Simulation summary

- LaMnO3 in P4/mbm: DFT-PBEsol unit cell volume 114.3 Å³, number of atoms in the cell 10, volume per atom 11.43 Å³
- Sc4Ta2BC3 in P1: HSEsol unit cell volume (Z = 1) 146.2 Å³, volume per atom 14.62 Å³
- chalcopyrite silver thioaluminate: MACE-MPA-0 (machine-learned potential) unit cell volume 348.3 Å³, number of formula units Z 4
- Mn2CoNi in C2/m: DFT (r2SCAN) unit cell volume 163.1 Å³, number of formula units Z 4
- Ta4NbW in C2/m: hybrid DFT (HSE06) unit cell volume 211.9 Å³, number of atoms in the cell 12, volume per atom 17.65 Å³
- TlYZnS3 in Cmcm: DFT (r2SCAN) unit cell volume 595.2 Å³, number of atoms in the cell 24
- Al3As2Sb in Cm: DFT-PBEsol unit cell volume (24 atoms) 598.4 Å³, volume per atom 24.93 Å³
- CaGa2S4 (calcium gallium sulfide) in I-4: r2SCAN+rVV10 unit cell volume (Z = 2) 315.7 Å³
- MoNi3 in P6_3/mmc: r2SCAN+rVV10 unit cell volume (Z = 2) 91.83 Å³, volume per atom 11.48 Å³
- PbSnP4N8 in Cm: r2SCAN+rVV10 unit cell volume (Z = 6) 1161 Å³
- Hg4Te3Se in P-43m: Stillinger-Weber (force field) unit cell volume 258.0 Å³, number of formula units Z 1, volume per atom 32.25 Å³
- Sc3Hf2TaIr6 in Cmmm: r2SCAN+SOC unit cell volume (Z = 2) 404.0 Å³
- HfTa3C4 in Pm-3m: DFT (r2SCAN) unit cell volume (Z = 1) 91.12 Å³
- WSe3 (tungsten triselenide) in P4/mbm: DFT-PBEsol unit cell volume 565.2 Å³, number of formula units Z 4
- TaNb5B8 in C2: DFT-PBEsol unit cell volume 287.7 Å³, number of formula units Z 2, volume per atom 10.28 Å³
- Mg3TiNi2 in Fd-3m: DFT (r2SCAN) unit cell volume (96 atoms) 1546 Å³